Simulation summary

* CaZnSiGeN4 in I-4, No. 82: DFT (LDA) effective mass of electrons 0.29 m_0
* NbTe4(110) with a Pt(110) overlayer: r2SCAN+rVV10 ideal work of separation (W_sep) 1.98 J m⁻², shortest interatomic distance across the interface 2.50 Å, ΔΦ (Pt relative to NbTe4) 1.51 eV
* BaCuMnS3 in Cmcm, No. 63: DFT (r2SCAN) ħω_p 1.60 eV, root-mean-square Fermi velocity 2.10 ×10⁵ m/s, product of resistivity and mean free path 43.3 ×10⁻¹⁶ Ω m², minimum unscreened plasma frequency 1.20 eV, highest plasma frequency ωp in any direction 1.79 eV, best-axis ρλ 34.6 ×10⁻¹⁶ Ω m²
* CuInZrSe2S in Cmcm, No. 63, holes in the valence band: r2SCAN + spin-orbit coupling (remark: The undoped crystal's own electrons and holes change the coefficient by 10 μV/K or more up to 10¹⁸ per cm³ at 600 K and up to 10¹⁹ at 900 K, and the second set's often at heavier doping and lower temperature too. Those values hang on the gap, and on giving electrons and holes the same relaxation time. r2SCAN usually makes a gap too narrow. HSE06 gives these bands a gap of 0.79 eV) thermoelectric power (TEP) at 600 K with doping of 1e+18 per cubic centimetre 285 μV K⁻¹, thermoelectric power (TEP) at 600 K with doping of 1e+19 per cubic centimetre 322 μV K⁻¹, thermoelectric power (TEP) at 600 K with doping of 1e+20 per cubic centimetre 174 μV K⁻¹, thermoelectric power (TEP) at 600 K with doping of 1e+21 per cubic centimetre 76 μV K⁻¹
* K3VO3S in P21/m, No. 11, negative charge carriers (e⁻): r2SCAN + spin-orbit coupling (remark: The electrons are so heavy that they may hop rather than move in bands, which the calculation assumes) highest power factor normalised by the relaxation time at 300 K 9.6 ×10¹⁰ W/(m K² s), highest power factor normalised by the relaxation time at 600 K 9.0 ×10¹⁰ W/(m K² s), highest power factor normalised by the relaxation time at 900 K 7.8 ×10¹⁰ W/(m K² s)
* Cs2Rb3PuO6 in C2/m, No. 12: r2SCAN shifted to the HSE06 gap index of refraction at 589 nm along a principal axis tilted 26° from a 1.94, refractive index for 589 nm light polarised parallel to the b-axis 1.95, refractive index at 589 nm at 48° to the c axis 1.95
* cubic double perovskite barium zinc tungstate: DFT (r2SCAN) one-dimensional root-mean-square displacement of tungsten at 0 K 2.6 pm, one-dimensional root-mean-square displacement of tungsten at 300 K 5.6 pm
* non-crystalline SiMgKOx (Si:Mg:K = 56:35:9): r2SCAN with HSE06's shift (remark: a learned potential made the glass) theoretical band gap energy by the Tauc method 5.893 eV, RI at 633 nm 1.536
* C14H8S2 in P21/c: r2SCAN+rVV10 C–H nearest-neighbor distance 1.08 Å, dNN(C–C) 1.38 Å, C–S nearest-neighbor distance 1.73 Å
* Ca2Ir3PtSi4 in P-4m2, No. 115: DFT (r2SCAN) DOS at EF with SOC 0.48 per eV per atom, cohesion energy calculated with SO coupling 5.65 eV atom⁻¹
* MgMnPt4Ga2 in C2/m, No. 12: DFT (r2SCAN) (remark: elastically unstable) elastic modulus c46 -35.7 GPa
* IrSbS in Pca21, No. 29, (001) facet, Sb-terminated, with Ir beneath, from the bulk band edges: DFT (r2SCAN) VBM depth below vacuum 5.67 eV
* MnPtZn2 in I4/mmm, No. 139, P = 3 GPa: DFT (PBEsol) volume 13.4 Å³ per atom
* ScPt6Al in P4/mmm, No. 123: DFT (r2SCAN) average Bader volume per Sc atom 9.0 Å^3, average Bader volume per Pt atom 17.9 Å^3, average Bader volume per Al atom 5.3 Å^3
* SrPt2Cd3 in P6/mmm, No. 191: hybrid DFT (HSE06) lowest optical-branch frequency at the BZ center (negative for an imaginary mode) 58.85 cm^-1
* HfTi2Se6 in R-3, No. 148: rVV10 formation energy from the elements -1.14 eV atom⁻¹